First-principles data

## A15 Mo3Ge in Pm-3n
DFT (r2SCAN) results
imaginary part of the interband dielectric function at 3 eV: 24
imaginary part of the interband dielectric function at 5 eV: 11

## La2Cu3AuAs4 (lanthanum copper gold arsenide) in P-4m2
DFT (r2SCAN) results
imaginary part of the interband dielectric function at 3 eV: 14
imaginary part of the interband dielectric function at 5 eV: 7.6

## SrAg6Zn6 intermetallic in Immm
DFT (r2SCAN) results
imaginary part of the interband dielectric function at 3 eV: 5.9
imaginary part of the interband dielectric function at 5 eV: 4.4

## CuAuIn intermetallic in Imma
DFT (r2SCAN) results
imaginary part of the interband dielectric function at 0.5 eV: 69
imaginary part of the interband dielectric function at 0.75 eV: 66
imaginary part of the interband dielectric function at 1 eV: 47
imaginary part of the interband dielectric function at 1.25 eV: 32
imaginary part of the interband dielectric function at 1.5 eV: 21
imaginary part of the interband dielectric function at 2 eV: 19

## Ti3Ni2Au3 intermetallic in P-62m
DFT (r2SCAN) results
imaginary part of the interband dielectric function at 0.5 eV: 55
imaginary part of the interband dielectric function at 0.75 eV: 43
imaginary part of the interband dielectric function at 1 eV: 42
imaginary part of the interband dielectric function at 1.25 eV: 34
imaginary part of the interband dielectric function at 1.5 eV: 23
imaginary part of the interband dielectric function at 2 eV: 27

## Ti2Ta4Nb5 in P-1
DFT (r2SCAN) results
imaginary part of the interband dielectric function at 0.5 eV: 158
imaginary part of the interband dielectric function at 0.75 eV: 62
imaginary part of the interband dielectric function at 1 eV: 30
imaginary part of the interband dielectric function at 1.25 eV: 20
imaginary part of the interband dielectric function at 1.5 eV: 15
imaginary part of the interband dielectric function at 2 eV: 12

## MgInAl2 intermetallic in P4mm
DFT (r2SCAN) results
imaginary part of the interband dielectric function at 3 eV: 4.9
imaginary part of the interband dielectric function at 5 eV: 1.1

## La3Rh8Pt intermetallic in R-3m
DFT (r2SCAN) results
imaginary part of the interband dielectric function at 3 eV: 16
imaginary part of the interband dielectric function at 5 eV: 8.5

## HfNbMoIr in F-43m
DFT (r2SCAN) results
imaginary part of the interband dielectric function at 0.5 eV: 34
imaginary part of the interband dielectric function at 0.75 eV: 35
imaginary part of the interband dielectric function at 1 eV: 45
imaginary part of the interband dielectric function at 1.25 eV: 34
imaginary part of the interband dielectric function at 1.5 eV: 34
imaginary part of the interband dielectric function at 2 eV: 30

## Nb6NiIr intermetallic in Pm-3
DFT (r2SCAN) results
imaginary part of the interband dielectric function at 3 eV: 19
imaginary part of the interband dielectric function at 5 eV: 12

## Ni2AuTe3 (nickel gold telluride) in P-3m1
DFT (r2SCAN) results
imaginary part of the interband dielectric function at 0.5 eV: 37
imaginary part of the interband dielectric function at 0.75 eV: 42
imaginary part of the interband dielectric function at 1 eV: 39
imaginary part of the interband dielectric function at 1.25 eV: 39
imaginary part of the interband dielectric function at 1.5 eV: 43
imaginary part of the interband dielectric function at 2 eV: 24

## Sc6Ru5As (scandium ruthenium arsenide) in Immm
DFT (r2SCAN) results
imaginary part of the interband dielectric function at 0.5 eV: 82
imaginary part of the interband dielectric function at 0.75 eV: 60
imaginary part of the interband dielectric function at 1 eV: 38
imaginary part of the interband dielectric function at 1.25 eV: 26
imaginary part of the interband dielectric function at 1.5 eV: 20
imaginary part of the interband dielectric function at 2 eV: 14

## TlNiS (thallium nickel sulfide) in P21/c
r²SCAN+rVV10 results
imaginary part of the interband dielectric function at 3 eV: 10
imaginary part of the interband dielectric function at 5 eV: 6.7

## CaInTe2 in P4/mmm
r²SCAN+rVV10 results
imaginary part of the interband dielectric function at 3 eV: 6.2
imaginary part of the interband dielectric function at 5 eV: 9.7

## V8Mo4Cr in C2/m
DFT (r2SCAN) results
imaginary part of the interband dielectric function at 0.5 eV: 134
imaginary part of the interband dielectric function at 0.75 eV: 57
imaginary part of the interband dielectric function at 1 eV: 38
imaginary part of the interband dielectric function at 1.25 eV: 33
imaginary part of the interband dielectric function at 1.5 eV: 32
imaginary part of the interband dielectric function at 2 eV: 29

## Sr2CuNiN2 (strontium copper nickel nitride) in Pmmm
DFT (r2SCAN) results
imaginary part of the interband dielectric function at 0.5 eV: 1.9
imaginary part of the interband dielectric function at 0.75 eV: 4.4
imaginary part of the interband dielectric function at 1 eV: 3.2
imaginary part of the interband dielectric function at 1.25 eV: 2.8
imaginary part of the interband dielectric function at 1.5 eV: 4.1
imaginary part of the interband dielectric function at 2 eV: 4.1